First-principles data

We ran r2SCAN+U on InCr(BO₃)₂ [R3̄] and found that its bulk modulus is 193 GPa.

When Y₁₁Al₂₀MoO₄₈ [F222] is calculated with DFT-r2SCAN, the bulk modulus is 188 GPa.

We ran DFT-r2SCAN on Ti₂TcO₆ [Imm2] and found that its bulk modulus is 187 GPa.

We ran DFT-r2SCAN on YHfF₇ [P2₁] and found that its bulk modulus is 54 GPa.